Simulation summary

Within r²SCAN+rVV10 with HSE06 band edges, AgCuS (010) (Cmcm) covered by PbS (110) (Fm-3m) is found to have a valence band offset E_v(film) − E_v(substrate) of 0.899 eV and a conduction band offset E_c(film) − E_c(substrate) of 0.213 eV. Within r²SCAN+rVV10, ordered Mg0.25Cd0.75Te [Amm2] is found to have a one-dimensional rms displacement of Mg atoms at 298 K of 0.147 Å, a one-dimensional rms displacement of Cd atoms at 298 K of 0.157 Å and a one-dimensional rms displacement of Te atoms at 298 K of 0.135 Å. Within r²SCAN+rVV10, the neutral Cr vacancy in PdCr2Te4 [Fd-3m] (μ_Cr at the Cr-rich limit) is found to have a formation energy before geometry optimization of 2.35 eV and a ΔM_tot of -3.3 μB. Within r²SCAN+D3(BJ)-ATM, ScCu2AlO4 [P-3m1] is found to have a computed minimum direct band gap of 2.437 eV. Within r²SCAN+rVV10 with HSE06 band edges, P-4m2 HgCdTe2(100) [zincblende (110)] on I-42d AgInTe2(110), fit 2 (remark: not checked against measurements) is found to have a valence band offset E_v(film) − E_v(substrate) of -0.03 eV and a conduction band offset E_c(film) − E_c(substrate) of -0.39 eV. Au7In3 [P-1] was studied in r2SCAN meta-GGA, where its average Bader volume of Au equals 21.0 Å^3 and its average Bader volume of In equals 16.9 Å^3. Within HSE06 hybrid DFT, Zr2TiNi [P4/mmm] is found to have a lowest ω_opt(Γ) (< 0 if imaginary) of 113.4 cm^-1. YHfPt4Al2 [P-6m2] was studied in PET-OMat-S (machine-learned potential), where its Hill shear modulus equals 53.28 GPa, its isotropic Young's modulus in the Voigt–Reuss–Hill (VRH) scheme equals 142.5 GPa, its elastic modulus C11 equals 230.3 GPa, its elastic modulus C12 equals 130.5 GPa, its elastic modulus C13 equals 92.60 GPa and its elastic modulus C33 equals 224.2 GPa. Within r²SCAN+rVV10, Rb2AuTaTe4 [Fddd] is found to have an E above hull of 4 meV per atom, a cohesive energy E_c of 3.69 eV per atom, a ρ of 5.92 g/cc and a formation energy with SOC of -0.714 eV per atom. CaYCuSi [F-43m] was studied in r2SCAN meta-GGA, where its electron-phonon resistivity at 300 K equals 32.3 μΩ-cm. RbNaO [P4/nmm] was studied in r2SCAN meta-GGA, where its closest Na–O contact distance equals 2.38 Å and its closest Rb–O contact distance equals 2.92 Å. Holes in Pb3Mg3(TeO6)(PO4)2 [P321] was studied in HSE06 + SOC, where its Seebeck coefficient (1e+18 cm⁻³ doping, 600 K) equals 720 uV/K, its Seebeck coefficient (1e+19 cm⁻³ doping, 600 K) equals 522 uV/K, its Seebeck coefficient (1e+20 cm⁻³ doping, 600 K) equals 326 uV/K and its Seebeck coefficient (1e+21 cm⁻³ doping, 600 K) equals 140 uV/K. Within r²SCAN+rVV10, Au (100) (Fm-3m) on top of SrBi2O4 (100) (C2/m) is found to have a shortest interatomic distance across the interface of 2.64 Å and an interface dipole of 1.44 eV. Mn2Ir [Cmcm] was studied in r2SCAN meta-GGA, where its Mn–Mn nearest-neighbor distance equals 2.63 Å and its closest Mn–Ir contact distance equals 2.65 Å. SnBi2As3 [I4/mmm] was studied in r²SCAN+rVV10, where its free-carrier plasma energy without interband screening equals 5.91 eV, its minimum Drude plasma frequency over polarization directions equals 5.69 eV, its lowest bulk plasmon energy equals 5.78 eV, its plasmonic quality factor −ε_1/ε_2 at 633 nm equals 1.9, its solar absorptivity of the opaque material equals 14 % and its visible light transmittance of a 10 nm film equals 11 %. Within DFT (PBEsol), Ba2CuZn [R3m] is found to have a V/N of 35.4 A^3/atom. Hf2NiRhCu2Al2 [P-4m2] was studied in r2SCAN meta-GGA, where its V/N equals 14.7 A^3/atom. Within r²SCAN+rVV10, the (105) surface of Ag2ZnSiTe4 [I-42m] (remark: perhaps lowered by a distortion) is found to have a surface energy σ of 0.47 J m⁻². Within r²SCAN+D3(BJ), As2SeS2O2 [C2/c] is found to have a ρ of 4.017 g/cc, an average nearest-neighbor distance ⟨d_NN⟩ of 1.885 Å, a unit cell dimension a of 18.89 Å, a b-axis length of 4.533 Å, a c-axis lattice parameter of 6.351 Å and a conventional-cell β of 98.96 deg. TiSe (10-10) (P6_3/mmc) on top of ScB12 (100) (Fm-3m) was studied in r²SCAN+rVV10, where its interfacial work of separation equals 1.98 J m⁻², its shortest interatomic distance across the interface equals 2.03 Å and its V_CPD equals -1.08 eV. Within r2SCAN meta-GGA, Zr2Zn3Al [Fmmm] is found to have a mean interband ε″ (800–2500 nm) of 24. Rb4Ge(P2S6)2 [C2/c] was studied in r²SCAN+D4, where its formation enthalpy equals -0.80 eV per atom. Within r²SCAN+rVV10, CaCN2 (01-12) (R-3m) on top of BN (0001) (P6_3/mmc) is found to have an interfacial work of separation of 0.35 J m⁻², a shortest interatomic distance across the interface of 2.98 Å and an interface dipole of 0.31 eV. Hg2SbF5 [P1] was studied in r²SCAN+rVV10, where its E above hull equals 42 meV per atom, its cohesive energy E_c equals 3.00 eV per atom, its ρ equals 7.51 g/cc and its formation energy with SOC equals -1.901 eV per atom. Sr2LaSi4 [Immm] was studied in r2SCAN meta-GGA, where its formation enthalpy equals -0.59 eV per atom. A 2D sheet of AsNbO4 [P-1] (2-layer-thick film) was studied in r²SCAN+D3(BJ), where its cleavage energy equals 0.28 J m⁻². Within r2SCAN meta-GGA, Gd3InO6 [Cmc21] is found to have a spontaneous polarization P_s of 27.1 μC cm⁻², an upper bound on the polarization switching barrier of 92.1 meV per atom, a polar double-well depth (upper bound) of 92.1 meV per atom, an upper bound on the theoretical polarization switching field of 107 MV/cm and an excess energy of the non-polar reference phase over the polar crystal of 92.1 meV per atom. Sc3InN (110) (Pm-3m) on top of SiC (110) (F-43m) was studied in r²SCAN+rVV10 (remark: this method failed a lab check: work of separation), where its interfacial work of separation equals 3.14 J m⁻². Within r²SCAN with HSE06 band edges, a Mg atom occupying a Dy lattice site in monoclinic dysprosium(III) oxide (4i site at (0.47, 0, 0.19)) (remark: 4f levels left out) is found to have an E(1-/0) - E_VBM of 0.96 eV and an E_CBM - E(1-/0) of 4.60 eV. Within r²SCAN+rVV10, ZnInAsSe [R3m] is found to have an elastic tensor component C11 of 104 GPa, an elastic tensor component C12 of 42.4 GPa, an elastic tensor component C13 of 36.6 GPa, an elastic tensor component C33 of 113 GPa, an elastic tensor component C44 of 23.8 GPa and an elastic tensor component C14 of -9.4 GPa. BaGe2Br6 [C2/m] was studied in r²SCAN+rVV10, where its abs(C_Q) for Ge equals 29.6 MHz and its maximum germanium nuclear quadrupole resonance (NQR) frequency equals 4.93 MHz. InTe2Se [P2_1/m] was studied in r²SCAN + SOC (remark: The undoped crystal's own electrons and holes change the coefficient by 10 μV/K or more up to 10²¹ per cm³ at 300 K, up to 10²¹ at 600 K and up to 10²¹ at 900 K, and the second set's often at heavier doping and lower temperature too. Those values, of which some even have their sign reversed, hang on the overlap, and on giving electrons and holes the same relaxation time. r2SCAN can close a real gap), where its intrinsic electron or hole concentration at 300 K equals 4.5e+21 per cm³, its intrinsic electron or hole concentration at 600 K equals 4.5e+21 per cm³ and its intrinsic electron or hole concentration at 900 K equals 4.5e+21 per cm³.